{"compound": "Bi2GeTe4", "space_group": "R-3m, #166", "measured": "formation enthalpy = -114 kJ/mol", "method": "r2SCAN+rVV10", "formation energy per atom [eV atom⁻¹]": -0.20}
{"compound": "calcium bismuthide (Ca3Bi2)", "space_group": "P-3m1, #164", "method": "GGA-PBEsol", "mass density [g/cm^3]": 5.291, "avg. NN distance r_NN [Å]": 3.204, "lattice parameter a [Å]": 5.309, "unit cell dimension c [Å]": 6.919, "average distance from the Ca site to its first coordination shell [Å]": 3.413}
{"compound": "potassium manganate (K2MnO4)", "space_group": "C2/m, #12", "measured": "K2MnO4 (Pnma): density = 2.8 g/cm³ (296 K)", "method": "r2SCAN+U", "mass density [g/cm^3]": 2.83}
{"compound": "delafossite CuRhO2", "system": "(0001) biaxial strain, ε_∥ = +1.6%, ε_⊥ = 0", "method": "r²SCAN", "elastic strain energy [meV/atom]": 5.739, "mean biaxial stress (tension positive) [GPa]": 5.175}